DFT results

Bi2IrMg8 in C2/m; r²SCAN; absorptive part ε2 of the interband dielectric function averaged from 800 to 2500 nm 32
Gd3Ga5O12 in Ia-3d; r2SCAN+rVV10; elastic tensor component C33 291 GPa; elastic tensor component C44 89.1 GPa; elastic tensor component C66 89.1 GPa; vs measured: C44 = 89.7 GPa (garnet, single crystal, 298 K)
Ti3Cu2 in I4/mmm, at 2 GPa; HSE06; calculated energy gap 0.00 eV
IrFeV2 in Pmmm; r²SCAN (remark: the magnetic order is undecided); net magnetization 0.76 Bohr magnetons per atom
Mn2TeSe2 in Immm; r²SCAN; calculated Eg (insulating spin channel) 0.96 eV
ZnBeGe2As4 in I-42m, beryllium-on-zinc antisite defect (BeZn), at the defect's most favorable μ limit; r2SCAN with HSE06 band edges; defect formation energy at the valence band maximum (q = 0) -0.04 eV
ordered W0.5Mo0.5MnP2 in P-6m2; r²SCAN; ΔEf -0.57 eV/atom
VNb3 in Fm-3m; r2SCAN + spin-orbit coupling; orbital magnetic moment of vanadium with spins along [1 1 −1] -0.047 μB
rutile germanium dioxide in P42/mnm, cobalt diffusing interstitially, +2 charge state, unpaired electrons: 1; r²SCAN (remark: By the program's test, r2SCAN's top is a crossing of two electronic states, and not a smooth saddle; If the spin changes on the way, to 3 unpaired electrons, the barrier in r2SCAN could be as low as 0.66 eV; If the spin changes on the way, to 3 unpaired electrons, the barrier in HSE06 could be as low as 0.41 eV); migration energy barrier along the [0 0 1] direction 1.38 eV; three-dimensional diffusion barrier (upper limit) 2.30 eV
Pt4NiV in Cmmm; r²SCAN; mean Ni spin magnetic moment including the spin polarization it induces 0.99 μB
V2Ni2EuO8 in R-3; r2SCAN+U; valence-band separation Ev1 − Ev2 within the VBM spin channel 0.01 eV; ΔE to VB top of opposite spin 2.93 eV
Y5Ge2Bi in I4/mcm; r²SCAN; bulk modulus B0 64 GPa
NdRu2P2 in I4/mmm, (103) surface, ending in Ru over P; r²SCAN; Δz of surface Ru (positive away from the slab center) -0.19 Å
PuAgCl6 in R-3; r2SCAN+U; Ag-site Vzz -0.97 ×10²¹ V/m²; EFG asymmetry (Ag) 0.00; Cl-site Vzz 11.6 ×10²¹ V/m²; EFG asymmetry (Cl) 0.29; unsigned quadrupole coupling constant (QCC) of Cl 22.8 MHz; highest Cl NQR frequency 11.6 MHz
FeNi2 in P-3m1; MACE-MPA-0 (machine-learned potential); volume 11.3 Å³/atom
BaAg2InGe in Imm2; r²SCAN; plasma frequency 4.00 eV; Fermi velocity vF (rms) 5.77 ×10⁵ m/s; bulk resistivity × electron mean free path 21.4 ×10⁻¹⁶ Ω m²; minimum plasma frequency 3.28 eV; maximum plasma frequency 4.54 eV; ρ0λ along the best axis 19.6 ×10⁻¹⁶ Ω m²